First-principles data

When Sr3Pt4As4 (strontium platinum arsenide) (Immm) is calculated with r2SCAN meta-GGA, the Sr 4d partial density of states at the Fermi level per eV per Sr atom is 0.15, the Pt 5d partial density of states at the Fermi level per eV per Pt atom is 0.27, the As 4s partial density of states at the Fermi level per eV per As atom is 0.032 and the As 4p partial density of states at the Fermi level per eV per As atom is 0.31.